Computed values

* a-Al0.7Hf0.22Si0.08O0.93N0.48: r2SCAN+rVV10 (remark: a learned potential made the glass) density 4.999 g/cm³, Young's modulus 171.140 GPa, mean coordination of the cations 4.649, mean bond length 1.910 Å, formation energy -2.617 eV/atom
* Fe71B23Ge6 metallic glass: r²SCAN (remark: a learned potential made the glass) density 7.32 g/cm³
* Hf3RuOs2 (space group P4/mmm): r²SCAN density 16.61 g/cm³, energy above competing phases 1 meV/atom, cohesive energy 7.77 eV/atom, states at Fermi level 0.14 per eV per atom
* Gd3Tl7 (space group Cmmm): r²SCAN density 11.68 g/cm³, energy above competing phases 4 meV/atom, cohesive energy 3.00 eV/atom, states at Fermi level 0.48 per eV per atom
* Sc4B (space group P-3m1): r²SCAN density 2.93 g/cm³, energy above competing phases 268 meV/atom, cohesive energy 4.46 eV/atom, states at Fermi level 0.67 per eV per atom
* ScFe2B2 (space group I4/mmm): r²SCAN density 5.69 g/cm³
* SrAgTeF (space group P4/nmm): r²SCAN density 6.24 g/cm³, energy above competing phases -17 meV/atom, cohesive energy 4.10 eV/atom
* a-Al0.77La0.23O1.15N0.24: r2SCAN+rVV10 (remark: a learned potential made the glass) density 4.033 g/cm³, Young's modulus 115.539 GPa, mean coordination of the cations 4.769, mean bond length 2.038 Å, formation energy -2.988 eV/atom
* Ba2Cd3Bi4 (space group Cmce): r2SCAN+rVV10 density 8.49 g/cm³, energy above competing phases -1 meV/atom, cohesive energy 2.67 eV/atom, states at Fermi level 0.32 per eV per atom
* BaCaSi (space group Pnma): vdW-DF-cx density 3.58 g/cm³, energy above competing phases -30 meV/atom
* Pd2AgCu2In (space group P-6m2): r²SCAN density 10.23 g/cm³, mean distance to the nearest neighbour 2.601 Å, lattice constant a 4.374 Å, lattice constant c 5.510 Å, mean distance from the Pd site to its 14 nearest neighbours 2.859 Å
* a-HfO2-Y2O3-SiO2 (20.5 mol% Y2O3 and 7.2 mol% SiO2, balance HfO2): r2SCAN+rVV10 (remark: a learned potential made the glass) density 7.76 g/cm³
* a-HfO2-Sc2O3-Al2O3 (14.6 mol% Sc2O3 and 12 mol% Al2O3, balance HfO2): r2SCAN+rVV10 (remark: a learned potential made the glass) density 7.260 g/cm³, Young's modulus 148 GPa, mean coordination of the cations 5.89, mean bond length 2.059 Å, formation energy -3.66 eV/atom
* MgCd3SeTe2S (space group Pm): HSE06 density 4.940 g/cm³, mean distance to the nearest neighbour 2.622 Å, lattice constant a 7.644 Å, lattice constant b 4.429 Å, lattice constant c 7.653 Å, β of the conventional cell 109.3 °
* amorphous La2O3-doped HfO2 (3.1 mol% La2O3): r2SCAN+rVV10 (remark: a learned potential made the glass) density 9.193 g/cm³, Young's modulus 139.525 GPa, mean coordination of the cations 6.446, mean bond length 2.130 Å, formation energy -3.733 eV/atom
* Ba8HfTi7O24 (space group I4mm): r²SCAN density 6.31 g/cm³
* Fe13Ti7O30 (space group P1): r2SCAN+U density 4.88 g/cm³, energy above competing phases 10 meV/atom
* amorphous Zr76Ga17Nb7 oxide: r2SCAN+rVV10 (remark: a learned potential made the glass) density 5.458 g/cm³, Young's modulus 131.950 GPa, mean coordination of the cations 6.178, mean bond length 2.089 Å, formation energy -3.352 eV/atom
* Cu2GeO4 (space group I41/a): r2SCAN+U density 5.35 g/cm³, energy above competing phases 125 meV/atom
* amorphous Ca54Ti21Zr18Ni7: r²SCAN (remark: a learned potential made the glass; the alloy has partly unmixed) density 2.77 g/cm³
* a-Si0.84B0.1La0.06O0.47N0.96: r2SCAN+rVV10 (remark: a learned potential made the glass) density 3.118 g/cm³, Young's modulus 172.718 GPa, mean coordination of the cations 4.073, mean bond length 1.780 Å, formation energy -1.645 eV/atom
* Na2CuP4O12 (space group C2/c): r²SCAN density 2.91 g/cm³
* Al4Nb3O13F (space group P3): r²SCAN density 4.78 g/cm³, energy above competing phases 25 meV/atom, cohesive energy 6.54 eV/atom
* Fe0.9Ta0.1 metallic glass: r²SCAN (remark: a learned potential made the glass) density 8.98 g/cm³